DFT results

Within DFT-r2SCAN, Sc4C5 (space group Pbam) is found to have a hull distance of 19 meV per atom, a cohesive energy of 6.57 eV atom⁻¹, a DOS(E_F) of 0.31 per eV per atom, a Sommerfeld constant without mass enhancement of 6.48 mJ/(mol K²) and a mass density of 3.45 g cm⁻³.
the thallium nickel iridium oxide TlNi2IrO6 (space group #146) was studied in r²SCAN+U, where its hull distance equals 84 meV per atom, its DOS(E_F) equals 0.18 per eV per atom, its Sommerfeld constant without mass enhancement equals 4.2 mJ/(mol K²), its mass density equals 9.04 g cm⁻³ and its ΔE_f with SOC equals -0.982 eV atom⁻¹.
Within DFT-r2SCAN, the calcium copper silicide Ca2CuSi (space group #38) is found to have a hull distance of 61 meV per atom, a cohesive energy of 3.54 eV atom⁻¹, a DOS(E_F) of 0.47 per eV per atom, a Sommerfeld constant without mass enhancement of 4.44 mJ/(mol K²) and a mass density of 2.96 g cm⁻³.
Within DFT-r2SCAN, the Sc-Ni-Pd compound Sc3NiPd2 (space group #123) is found to have a hull distance of 4 meV per atom, a cohesive energy of 4.91 eV atom⁻¹, a DOS(E_F) of 0.59 per eV per atom, a Sommerfeld constant without mass enhancement of 8.40 mJ/(mol K²) and a mass density of 6.57 g cm⁻³.